Calculated properties

[PET-OMat-S+D3(BJ) (machine-learned potential)] monoclinic SnZn4Te4Se in Cm, #8: frequency of the lowest Γ-point optical mode (negative values denote imaginary frequencies) = 26.58 cm-1